Calculated properties

crystal & space group & system & functional & remark & result \\
\hline
Rb2BaPu3O12 & P-1 & - & r2SCAN+U & - & E$_{hull}$ 39 meV/atom; mass per unit volume 6.41 g cm⁻³ \\
AuAlTe$_2$ (gold aluminum telluride) & Ibam, No. 72 & - & r2SCAN and r2SCAN+rVV10 & - & electronic part of the relative permittivity (ε$_{el}$) 8.34; ionic contribution to the dielectric constant 1.31; refractive index 2.89; birefringence 0.389; reflectance in the transparent region below the gap 0.236; electronic polarizability 19.8 Å³ per formula unit \\
Hf$_2$TaNbSi$_2$ (hafnium tantalum niobium silicide) & Pma2, No. 28 & 1 + 1 superlattice & PET-MAD-S 1.6 (machine-learned potential) & - & bulk elastic modulus 153 GPa \\
CaAu2Si2 & I4/mmm & - & r²SCAN & - & electron-phonon resistivity at 300 K 13.4 μΩ cm \\
tungsten carbide (10$\bar{1}$0) on a tetragonal barium titanate (100) substrate & - & - & r2SCAN+rVV10 with HSE06 band edges & this method failed a lab check: a barrier's change between two metals on one substrate & n-type barrier height 1.21 eV; p-type barrier height 2.07 eV \\
MgLaNi2As2 & P-3m1 & - & r2SCAN+rVV10 & - & average volume per atom 17.2 Å3/atom \\
EuMn$_2$O$_8$ (europium manganese oxide) & P$\bar{3}$m1, No. 164 & - & r2SCAN+rVV10 & - & ΔH$_f$ -1.72 eV/atom \\
AgHfZn$_4$ intermetallic & P6/mmm, No. 191 & - & GGA-PBEsol & - & ab-plane ρ × λ 13.64 10⁻¹⁶ Ω m²; c-axis resistivity scaling figure of merit (ρ$_{0λ}$) 8.438 10⁻¹⁶ Ω m²; polycrystalline Poisson's ratio ν (Hill average) 0.304; longitudinal sound velocity v$_l$ (polycrystalline) 4.283 km/s; transverse elastic wave velocity in the polycrystal 2.274 km/s; elastic-constant Debye temperature T$_D$ 303.1 K \\
wurtzite GaP & P6$_3$mc, No. 186 & gallium-site zinc (ZnGa), in the growth that favours it most & r2SCAN with HSE06 band edges & - & midgap formation energy -0.23 eV \\
CsPN$_2$ & C2/c, No. 15 & - & r²SCAN & - & conduction-band density-of-states effective mass 0.48 mₑ; effective density of states in the conduction band at 300 K 8.4e+18 cm⁻³; ΔE to next CB 0.41 eV; hole effective mass m$_h$* 2.2 mₑ; valence band DOS mass 6.0 mₑ; hole effective density of states (Nv) at 300 K 3.7e+20 cm⁻³ \\
LaMgSi (lanthanum magnesium silicide) & Pnma, No. 62 & - & r²SCAN & - & interband ε$_2$ at 0.5 eV 37; interband ε$_2$ at 0.75 eV 19; interband ε$_2$ at 1 eV 15; interband ε$_2$ at 1.25 eV 19; interband ε$_2$ at 1.5 eV 21; interband ε$_2$ at 2 eV 20 \\
Sc$_2$Ni intermetallic & Fd$\bar{3}$m, No. 227 & (211) surface, no spin & r2SCAN+rVV10 & - & surface energy σ 1.72 J m-2 \\
Co$_6$NiPt$_{12}$ intermetallic & R$\bar{3}$, No. 148 & - & r²SCAN & - & DOS(E$_F$) (with SOC) 0.94 per eV per atom; cohesive energy including spin-orbit coupling 5.04 eV/atom \\
NiSnTaO$_6$ (nickel tin tantalum oxide) & P4$_2$nm, No. 102 & - & r2SCAN+U & - & conduction-band density-of-states effective mass 5.2 mₑ; effective density of states in the conduction band at 300 K 3e+20 cm⁻³; ΔE to next CB (same spin) 0.00 eV; spin splitting between the conduction band edges 2.17 eV; hole effective mass m$_h$* 1.6 mₑ; valence band DOS mass 2.7 mₑ \\
tetragonal Cu$_2$CdGeSe$_4$ & - & - & r²SCAN & - & average volume per atom 23.1 Å3/atom \\
Tm3Co2Ge4 & C2/m & - & r²SCAN & - & ΔH$_f$ -0.72 eV/atom \\
MgCu$_2$Ag intermetallic & Pmmn, No. 59 & - & r²SCAN & - & bulk elastic modulus 101 GPa \\
SrMg$_2$F$_6$ (strontium magnesium fluoride) & P$\bar{3}$1m, No. 162 & - & GGA-PBEsol & - & bulk elastic modulus 72 GPa \\
InGa$_5$As$_6$ (indium gallium arsenide) & P31m, No. 157 & +3% uniaxial strain along [11-20] & GGA-PBEsol & - & frequency of the lowest Γ-point optical mode (negative values denote imaginary frequencies) 49.67 1/cm \\
CaZr$_2$Zn$_6$ intermetallic & P6/mmm, No. 191 & - & r²SCAN & - & plasma frequency 3.58 eV; r.m.s. Fermi speed 4.97 ×10⁵ m/s; λ × ρ$_0$ 19.6 ×10⁻¹⁶ Ω m²; ħω_p,min 2.66 eV; ω$_p$,max 4.93 eV; ρλ product along the best axis 10.6 ×10⁻¹⁶ Ω m² \\
CrMn$_2$GaC (chromium manganese gallium carbide) & P4/mmm, No. 123 & - & r²SCAN & - & electric field gradient (EFG) V$_{zz}$ at chromium nuclei -12.9 ×10²¹ V/m²; (V$_{xx}$ − V$_{yy}$)/V$_{zz}$ at the Cr site 0.16; magnitude of the Cr quadrupole coupling constant 46.7 MHz; highest pure quadrupole resonance frequency of chromium 23.4 MHz; electric field gradient (EFG) V$_{zz}$ at manganese nuclei -10.8 ×10²¹ V/m²; (V$_{xx}$ − V$_{yy}$)/V$_{zz}$ at the Mn site 0.23 \\
Cd4BeS5 & I-4 & - & HSE & - & electronic part of the relative permittivity (ε$_{el}$) 5.19; refractive index 2.28; birefringence 0.007; reflectance in the transparent region below the gap 0.152; electronic polarizability 31.5 Å³ per formula unit \\
GaAlTeO$_6$ & Cmmm, No. 65 & - & Boltzmann equation in r2SCAN & - & coherence fraction κ$_C$/(κ$_P$ + κ$_C$) at 300 K from r2SCAN BTE calculations 1.65 %; highest-to-lowest directional ratio of lattice thermal conductivity κ$_l$ at 300 K obtained by solving the BTE with r2SCAN force constants 1.16; κ$_{lat}$ along the lowest-conductivity axis (T = 300 K, BTE, r²SCAN) 23.19 W m-1 K-1; mean relative spectral width of the phonon modes at 300 K from Boltzmann transport theory at the r²SCAN level 0.84 %; avg. lattice thermal conductivity (LTC) at 300 K with the r2SCAN meta-GGA 25.2 W m-1 K-1 \\
Ni$_3$CrSe$_2$S$_2$ & Cmm2, No. 35 & - & r²SCAN & - & average volume of nickel atoms by Bader partitioning 13.0 Å3; average volume of chromium atoms by Bader partitioning 9.7 Å3; average volume of selenium atoms by Bader partitioning 26.3 Å3; average volume of sulfur atoms by Bader partitioning 23.1 Å3 \\